Calculated properties

Formula	Symmetry	System	Theory	Remark	Result
B2CaNi5	No. 71	(011)-oriented surface, NM calculation	DFT (r2SCAN)	-	WF 2.70 eV
ZnSnxGe1−xAs2 (x = 0.75)	No. 122	statistically disordered mixed crystal	hybrid DFT (HSE06)	-	calculated E_g 0.81 eV
a-Sc0.6Ta0.4O1.9 gate dielectric on gallium nitride	-	-	r2SCAN with hybrid band edges	a learned potential made the glass	valence band offset (VBO, barrier for holes) 1.05 eV
Ca2NiSn2	Pmmn	-	DFT (r2SCAN)	-	ΔH_f -0.60 eV/atom
Ti3Sb contact to SiGe(001)	-	-	DFT (r2SCAN)	-	interfacial energy γ 0.18 J/m²
F6MnSn2	No. 15	-	hybrid DFT (HSE06)	-	maximum absolute local magnetic moment on Mn (atomic-sphere integration) 4.19 Bohr magnetons
InLa2RhZn	No. 11	-	DFT (r2SCAN)	-	Re ε_r at 633 nm wavelength -0.01; imaginary permittivity ε″ at 633 nm 19
Co2FeGe8Ni	No. 71	-	hybrid DFT (HSE06)	-	ΔH_f 0.16 eV/atom
GePdSe4	No. 10	-	r2SCAN-L	doubtful: it includes the strain energy of another functional's geometry	ΔH_f -0.24 eV/atom
CNaNiO7S	No. 4	-	r2SCAN+U	-	valence-band separation E_v1 − E_v2 within the VBM spin channel 0.02 eV
C12H6N4O2Zn	No. 7	-	r2SCAN+rVV10	-	elastic modulus c46 -11.3 GPa
CuMn2(AsO4)2	P-1	-	r2SCAN+U	-	electron effective mass for density of states calculations 8.3 mₑ; conduction-band effective DOS at 300 K 6e+20 cm⁻³; energy offset of the next same-spin conduction band 2.60 eV; m_h* 9.6 mₑ; density of states effective mass of holes 7.9 mₑ; effective density of states in the valence band at 300 K 5.6e+20 cm⁻³
CoCrMgS4	No. 74	-	r2SCAN shifted to the HSE06 gap	-	long-wavelength refractive index 2.81; electronic dielectric constant 7.91; n(589 nm) 3.28; birefringence Δn at long wavelengths 0.109; Δn(589 nm) 0.175; energy at which direct absorption first reaches 1 per micrometre 2.18 eV
rhombohedral KPrTe2(0001) covered by trigonal gallium phosphate (0001)	-	-	r2SCAN+rVV10 with HSE06 band edges	4f levels left out	valence band discontinuity ΔE_v (positive if higher in GaPO4) -2.10 eV; conduction band discontinuity ΔE_c (positive if higher in GaPO4) 3.01 eV
As3SSc4	No. 166	-	r2SCAN+rVV10	-	shear modulus μ 66 GPa; Young's modulus (Y) 162 GPa
Ag2Cl6PbSr	No. 148	-	r2SCAN+rVV10 shifted to the HSE06 gap	-	long-wavelength refractive index 1.87; electronic dielectric constant 3.48; n(589 nm) 1.91; birefringence Δn at long wavelengths 0.026; Δn(589 nm) 0.029; Abbe number 27
ITaTe4	No. 2	-	r2SCAN+rVV10	-	calculated monolayer band gap 0.73 eV; calculated minimum direct band gap of the monolayer 0.81 eV; calculated SOC-included band gap E_g of the monolayer 0.61 eV
C15H19ClO3	No. 2	-	r2SCAN+rVV10	-	V_zz(Cl) 34.5 ×10²¹ V/m²; Cl-site field-gradient asymmetry parameter 0.16; Cl quadrupolar coupling constant C_Q (absolute value) 68.2 MHz; max. NQR freq. (Cl) 34.3 MHz
Te2Y7Zn2	No. 44	-	DFT (r2SCAN)	-	Te 5p electron count per atom (filled states) 4.5; tellurium 5p band centre (filled states only, Fermi level at zero) -4.25 eV
O6SrTeZr	No. 149	at 9 GPa	DD-r2SCANH	-	optical absorption threshold at 10 per micron 7.263 eV; reflectance at 589 nm 7.864 %; n(589 nm) 1.780; k (589 nm) 0.000; n(193 nm) 2.048; k (193 nm) 0.006
Al5SiZr2	No. 55	-	DFT (r2SCAN)	-	optical reflectivity R at 450 nm 49 %; optical reflectivity R at 550 nm 51 %; optical reflectivity R at 633 nm 63 %; optical reflectivity R at 650 nm 65 %
Al2Au4MgSr	No. 166	-	DFT (r2SCAN)	-	ΔH_f -0.57 eV/atom
CdRbSb	No. 194	-	DFT-PBEsol	-	bulk modulus B 23 GPa
BiMg2SbSr	No. 156	T = 300 K	r2SCAN+rVV10	-	frequency ω at which the normalized cumulative κ_L of 100 nm grains reaches 50% 53 cm-1; frequency ω at which the normalized cumulative κ_L of 100 nm grains reaches 90% 94 cm-1